Sb4Te3 (R-3m); SevenNet-l3i5+D3(BJ) (machine-learned potential); conventional cell volume (hexagonal axes, 42 atoms) 1304 Å³; volume per atom 31.04 Å³
ZrNi2Zn3 (P6/mmm); DFT (PBEsol); conventional cell volume 82.72 Å³; number of formula units Z 1
1T-germanium diiodide; revPBE+D3; conventional cell volume (3 atoms) 103.2 Å³
SrCa2PbTeSe3 (Pm); hybrid DFT (HSE06); conventional cell volume 238.4 Å³; number of atoms in the cell 8
zinc beryllium manganese telluride (Zn2BeMnTe4) (I-42m); r2SCAN+rVV10; conventional cell volume (Z = 2) 436.5 Å³
Na5NpO6 (C2/m); PET-OMat-S+D3(BJ) (machine-learned potential); conventional cell volume 305.3 Å³; number of formula units Z 2
tantalum antimonide (Ta3Sb) (Pm-3n); DFT (r2SCAN); conventional cell volume 146.3 Å³; number of formula units Z 2; volume per atom 18.29 Å³
intermetallic Sc3Au2Zn (P4/mmm); DFT (r2SCAN); conventional cell volume 114.3 Å³; number of formula units Z 1; volume per atom 19.05 Å³
WTiS4 (Cm); vdW-DF-cx; conventional cell volume 215.4 Å³; number of atoms in the cell 12
YSb3S4Br4 (Pm); DFT (r2SCAN); conventional cell volume 335.9 Å³; number of formula units Z 1
YRu2GeSi (I4mm); DFT (PBEsol); conventional cell volume 167.6 Å³; number of formula units Z 2
Cd4Hg2SeSTe4 (C222); DFT (r2SCAN); conventional cell volume 779.1 Å³; number of formula units Z 2
lanthanum tin antimonide (LaSn2Sb) (P4/mmm); PET-OMat-S (machine-learned potential); conventional cell volume (Z = 1) 112.6 Å³
Li5PSe (P4/mmm); MS0; conventional cell volume (7 atoms) 101.2 Å³; volume per atom 14.46 Å³
As2O5 (arsenic pentoxide) (P2_12_12_1); DFT (LDA); conventional cell volume (Z = 4) 334.6 Å³
calcium yttrium nickel fluoride (CaYNiF7) (Pca2_1); r2SCAN+U; conventional cell volume (Z = 8) 995.2 Å³; volume per atom 12.44 Å³
potassium aluminum titanium oxide (KAlTiO4) (P31c); DFT (r2SCAN); conventional cell volume (14 atoms) 228.8 Å³
intermetallic Ti2InAl (P4/mmm); DFT (PBEsol); conventional cell volume 68.37 Å³; number of formula units Z 1
lithium silver indium sulfide (LiAgIn2S4) (I-4); DFT (PBEsol); conventional cell volume (16 atoms) 370.1 Å³
manganese iron sulfide (MnFe4S7) (C2); DFT (r2SCAN); conventional cell volume 509.0 Å³; number of atoms in the cell 24; volume per atom 21.21 Å³
CsScCl3 (Pm-3m); PET-MAD-S 1.6 (machine-learned potential); conventional cell volume 135.1 Å³; number of atoms in the cell 5
Rb2SCl4I2 (I4/mmm); DFT (r2SCAN); conventional cell volume (18 atoms) 579.1 Å³
PbB4O7 (lead tetraborate) (Pmn2_1); PET-MAD (a learned potential that was trained on r2SCAN), at its own relaxed structure and not DFT's; conventional cell volume 205.2 Å³; number of atoms in the cell 24
In5P2AsSb2 (R3m); PET-MAD-S 1.6 (machine-learned potential); conventional cell volume (hexagonal axes) 892.4 Å³; number of formula units Z 3